DFT results

With HSE06 hybrid DFT, we obtain for Ga3Al2P4Sb (Imm2, #44) a cell volume V (20 atoms) of 439.7 Å³. Calculations on GdMgBC2 (C2/m, #12) with r2SCAN meta-GGA yield a cell volume V of 280.8 Å³ and a number of formula units Z of 4. With r²SCAN+rVV10, we obtain for La5Sn2NTe (P4/mmm, #123) a cell volume V of 281.5 Å³ and a number of atoms in the cell of 9. With r2SCAN meta-GGA, we obtain for Sc2V2As3PO16 (Cm, #8) a cell volume V (48 atoms) of 573.0 Å³. With PET-OMat-S (machine-learned potential), we obtain for PbCdSSe (R3m) a cell volume V (hexagonal axes) of 357.6 Å³ and a number of formula units Z of 3. Calculations on A15 Zr3Au with PET-OMat-S (machine-learned potential) yield a cell volume V of 169.3 Å³ and a number of atoms in the cell of 8. With SevenNet-0 (machine-learned potential), we obtain for Ge2STe (Cm) (remark: doubtful: it relaxed to a cell whose proportions differ from the given one's by over 8%) a cell volume V of 213.4 Å³ and a number of atoms in the cell of 8. With r2SCAN meta-GGA, we obtain for WLi (Pmma, #51) a cell volume V of 64.30 Å³, a number of atoms in the cell of 4 and a volume per atom of 16.08 Å³.